Computed values

VTe3 (P21/m)
functional: PBEsol+DMFT
electronic specific heat coefficient Cel/T: 18.744 mJ/(mol K²)

hexagonal Ti3Co13 (P-6m2), external pressure of 8 GPa
functional: PBEsol+DMFT
electronic specific heat coefficient Cel/T: 110.75 mJ/(mol K²)

SnTaMoS6 (P3m1), at 1.5 GPa
functional: PBEsol+DMFT
electronic specific heat coefficient Cel/T: 7.281 mJ/(mol K²)

tetragonal Ti2Co4CuRh (P4/mmm), external pressure of 10 GPa
functional: PBEsol+DMFT
electronic specific heat coefficient Cel/T: 30.048 mJ/(mol K²)

orthorhombic Pd5Tl (Cmmm)
functional: PBEsol+DMFT
electronic specific heat coefficient Cel/T: 10.896 mJ/(mol K²)

orthorhombic Mn7CrCo (Fmm2)
functional: PBEsol+DMFT
electronic specific heat coefficient Cel/T: 55.359 mJ/(mol K²)

tetragonal Ca2NiAu3Ga4 (P-4m2)
functional: PBEsol+DMFT
electronic specific heat coefficient Cel/T: 11.81 mJ/(mol K²)

tetragonal MnV4Co2Pd (I4/mmm)
functional: PBEsol+DMFT
electronic specific heat coefficient Cel/T: 88.00 mJ/(mol K²)

monoclinic Pd5Se (C2/m), (100) face, 11.5 Å thick layer
functional: PBEsol+DMFT
electronic specific heat coefficient Cel/T: 12.270 mJ/(mol K²)

orthorhombic TiCrSb (Pnma)
functional: PBEsol+DMFT
electronic specific heat coefficient Cel/T: 22.215 mJ/(mol K²)

TiNbWAl (F-43m), (110) surface, 4.5 Å film
functional: PBEsol+DMFT
electronic specific heat coefficient Cel/T: 13.600 mJ/(mol K²)

trigonal Hf3FeCo2 (P-3m1), sheared by +2.25% between the [11-20] and [1-100] axes
functional: PBEsol+DMFT
electronic specific heat coefficient Cel/T: 23.598 mJ/(mol K²)

orthorhombic Sc2Ni2Zn (Immm)
functional: PBEsol+DMFT
electronic specific heat coefficient Cel/T: 8.040 mJ/(mol K²)

monoclinic RePd6Au2 (C2/m)
functional: PBEsol+DMFT
electronic specific heat coefficient Cel/T: 18.441 mJ/(mol K²)

tetragonal Y3Fe2Cd (P4/mmm), same cell size and shape as Y3Fe2Zn
functional: PBEsol+DMFT
electronic specific heat coefficient Cel/T: 45.558 mJ/(mol K²)

triclinic PdAuCuSn (P-1)
functional: PBEsol+DMFT
electronic specific heat coefficient Cel/T: 3.400 mJ/(mol K²)

tetragonal BaRuP (P4/nmm)
functional: PBEsol+DMFT
electronic specific heat coefficient Cel/T: 4.884 mJ/(mol K²)

tetragonal Ta2Co2Al (P4/mbm)
functional: PBEsol+DMFT
electronic specific heat coefficient Cel/T: 8.905 mJ/(mol K²)

Hf2VC2 (R-3m)
functional: PBEsol+DMFT
electronic specific heat coefficient Cel/T: 7.695 mJ/(mol K²)

tetragonal FeSi2, (001)-plane biaxial strain: -2.4%
functional: PBEsol+DMFT
electronic specific heat coefficient Cel/T: 2.841 mJ/(mol K²)

Pt5Ni, slab cut parallel to the (010) plane, t ≈ 12 Å, outermost Pt atoms replaced with Pd
functional: PBEsol+DMFT
electronic specific heat coefficient Cel/T: 31.860 mJ/(mol K²)

HfCo6Zn5, slab cut parallel to the (010) plane, film thickness ~12 Å, {110}-oriented with respect to the parent cubic axes, In in place of the outermost Zn
functional: PBEsol+DMFT
electronic specific heat coefficient Cel/T: 36.05 mJ/(mol K²)

tetragonal NbZn2Tl (P4/mmm)
functional: PBEsol+DMFT
electronic specific heat coefficient Cel/T: 2.944 mJ/(mol K²)

triclinic TaVS5 (P-1)
functional: PBEsol+DMFT
electronic specific heat coefficient Cel/T: 12.628 mJ/(mol K²)